ulexite (NaCaB5O6(OH)6·5H2O) by r2SCAN+rVV10 -> formation energy -1.8 eV/atom
Fe1 Mn1 Si2 Y2 (P-4m2) by r²SCAN -> formation energy -0.6 eV/atom
Co2 Ir1 O6 (P42/mnm) by r2SCAN+U -> formation energy -1.0 eV/atom
Ba1 Ge3 Pt1 (I4mm) by MACE-MPA-0 (machine-learned potential) -> formation energy -0.6 eV/atom
Ba1 Pt1 Zn4 (Pmma) by r²SCAN -> formation energy -0.4 eV/atom
GaSc2AlN4 (Pmmm) by r2SCAN+SOC -> formation energy -1.4 eV/atom
MoNiAl2 (P4/mmm) by SevenNet-l3i5 (machine-learned potential) (remark: doubtful: it relaxed to a cell whose proportions differ from the given one's by over 8%) -> formation energy -0.4 eV/atom
B2 La1 Pt6 (R-3m) by r²SCAN -> formation energy -0.7 eV/atom